Computed values

When β-alumina (NaAl11O17) is calculated with AM05, the length of lattice vector a is 5.616 angstrom and the c-axis length is 22.669 angstrom. In experiments on it, a = 5.584, c = 22.45 Å (β-alumina).
We ran r2SCAN on SrFeZr2N4 in Cmcm and found that its Sr 4d projected DOS at the Fermi level (states/eV per Sr atom) is 0.085, its Fe 3d projected DOS at the Fermi level (states/eV per Fe atom) is 0.82, its Zr 4d projected DOS at the Fermi level (states/eV per Zr atom) is 0.40 and its N 2p projected DOS at the Fermi level (states/eV per N atom) is 0.098.
When rhombohedral Cs4Bi2CdCl12 in R-3m is calculated with r2SCAN+rVV10, the heat of formation is -1.82 eV atom⁻¹.
When a Mg-on-Al substitution in rhombohedral ordered Ga0.5Al0.5F3 in R-3 is calculated with DD-RSH-CAM (remark: further charges may be stable), the charge-state transition level (+1/0) referenced to the VBM is 3.21 eV, the charge-state transition level (+1/0) under the CBM is 10.44 eV, the charge-state transition level (0/-1) referenced to the VBM is 4.76 eV and the charge-state transition level (0/-1) under the CBM is 8.89 eV.
When hexagonal ScHfAu2Ga2 in P-6m2 is calculated with r2SCAN, the reflectance at 450 nm is 45 %, the reflectance at 550 nm is 53 %, the reflectance at 633 nm is 55 % and the reflectance at 650 nm is 56 %.
When tetragonal Rb2NaReO4 in I-4 is calculated with r2SCAN, the Re quadrupolar coupling magnitude is 2422 MHz, the max. NQR freq. (Re) is 727 MHz, the principal EFG component Vzz at the O site is 5.58 ×10²¹ V/m², the asymmetry parameter η of the O EFG tensor is 0.22, the O quadrupolar coupling magnitude is 3.45 MHz and the max. NQR freq. (O) is 1.03 MHz.
When holes in MgCdZn2Te4 in I-42m is calculated with HSE06 with spin–orbit coupling, the thermopower at 600 K for a doping level of 1e+18 cm⁻³ is 575 uV/K, the thermopower at 600 K for a doping level of 1e+19 cm⁻³ is 379 uV/K, the thermopower at 600 K for a doping level of 1e+20 cm⁻³ is 194 uV/K and the thermopower at 600 K for a doping level of 1e+21 cm⁻³ is 67 uV/K.
We ran r2SCAN+rVV10 on monoclinic CsPbAsS4 in P2_1 and found that its principal EFG component Vzz at the Cs site is 5.56 ×10²¹ V/m², its asymmetry parameter η of the Cs EFG tensor is 0.77, its Cs quadrupolar coupling magnitude is 0.461 MHz, its max. NQR freq. (Cs) is 0.093 MHz, its principal EFG component Vzz at the Pb site is 9.67 ×10²¹ V/m² and its asymmetry parameter η of the Pb EFG tensor is 0.38.
We ran r2SCAN+rVV10 on a Gd2Sn2O7(110)/CaF2(110) junction and found that its work of separation is 1.13 J/m², its shortest nearest-neighbour distance across the interface is 2.18 angstrom and its interface dipole barrier is 0.684 eV.
When SrPtSeO6 in P312 is calculated with r2SCAN, the principal EFG component Vzz at the O site is -15.4 ×10²¹ V/m², the asymmetry parameter η of the O EFG tensor is 0.71, the O quadrupolar coupling magnitude is 9.53 MHz and the max. NQR freq. (O) is 2.64 MHz.
We ran r2SCAN on hexagonal Mg3PdPt2Ga3 in P-62m and found that its imaginary part of the dielectric constant due to interband transitions at 0.5 eV is 74, its imaginary part of the dielectric constant due to interband transitions at 0.75 eV is 46, its imaginary part of the dielectric constant due to interband transitions at 1 eV is 46, its imaginary part of the dielectric constant due to interband transitions at 1.25 eV is 43, its imaginary part of the dielectric constant due to interband transitions at 1.5 eV is 32 and its imaginary part of the dielectric constant due to interband transitions at 2 eV is 19.
When tetragonal RuCu3Al4 in P4/mmm is calculated with r2SCAN, the heat of formation is -0.38 eV atom⁻¹.
We ran r2SCAN+rVV10 with HSE06 band edges on the Zn(0001)/LaGaO3(120) interface and found that its n-SBH is 2.07 eV.
We ran PET-OMAD-S (machine-learned potential) on orthorhombic BiInSb2S6 in Imm2 and found that its heat of formation is -0.12 eV atom⁻¹.
We ran PBEsol on orthorhombic In2B2NAs3 in Amm2 (under an applied pressure of 6 GPa) (remark: doubtful) and found that its D(E) averaged from about 0.2 eV below to about 0.2 eV above EF is 0.437 states/eV per atom.
We ran HSE06 on BaCdOSe in P63mc (remark: doubtful: it includes the strain energy of another functional's geometry) and found that its heat of formation is -1.79 eV atom⁻¹.